Simulation summary

formula, symmetry, system, method, remark, result
strontium gold silicide (Sr3Au4Si2), "C2/m, #12", -, r²SCAN, -, V_zz(Si) 0.55 ×10²¹ V/m²
monoclinic hafnium(IV) oxide, -, La substitutional on Hf (LaHf), HSE, the host may rearrange around La_Hf(+2); shallow levels aren't counted, highest charge state in which the defect is stable 2 e